K$_{2}$FeP$_{2}$S$_{6}$ (#14)
functional: DFT-HSE06
calculated bandgap: 3.39 eV

SbAu$_{3}$ (#59)
functional: DFT-HSE06
calculated bandgap: 0.00 eV

barium lanthanum sulfide (Ba$_{9}$La$_{2}$S$_{12}$) (#12)
functional: DFT-HSE06
calculated bandgap: 3.16 eV

In2Ga2AlAs5 (R3m), on the lattice of In2Ga2AlP5
functional: DFT-HSE06
calculated bandgap: 1.31 eV

InAl$_{2}$P$_{2}$Sb (#8)
functional: SOGGA11-X
calculated bandgap: 3.40 eV

ZrSn$_{2}$S$_{5}$Se (#156), fixed TiSn$_{2}$S$_{5}$Se cell
functional: HSE06+D3(BJ)
calculated bandgap: 0.80 eV

AlInSi$_{2}$S$_{6}$ (#8)
functional: HISS
calculated bandgap: 2.26 eV

LiGaSi2O6 (C222)
functional: DFT-r2SCAN
calculated bandgap: 5.08 eV

barium magnesium tungsten fluoride (BaMgWF$_{7}$) (#14)
functional: DFT-HSE06
calculated bandgap: 3.96 eV

sodium lanthanum aluminum sulfide (NaLa$_{2}$AlS$_{5}$) (#36)
functional: DFT-HSE06
calculated bandgap: 2.19 eV

intermetallic Fe$_{3}$Rh$_{2}$ (#123)
functional: DFT-HSE06
calculated bandgap: 0.00 eV

WCo4Rh4 (Cm)
functional: PBEsol+DMFT
calculated bandgap: 0.00 eV

barium platinum zinc silicide (Ba$_{2}$Pt$_{3}$ZnSi$_{4}$) (#115)
functional: DFT-r2SCAN
calculated bandgap: 0.00 eV

Fe$_{2}$(C$_{2}$O$_{4}$)(HPO$_{4}$)$_{2}$·4H$_{2}$O (#14)
functional: DFT-HSE06
calculated bandgap: 4.04 eV

(10$\bar{1}$0) intermetallic YScPt surface (#189), 18.3 Å thick film
functional: DFT-HSE06
calculated bandgap: 0.00 eV

copper thallium indium telluride (Cu$_{4}$Tl$_{3}$InTe$_{8}$) (#5)
functional: DFT-HSE06
calculated bandgap: 0.17 eV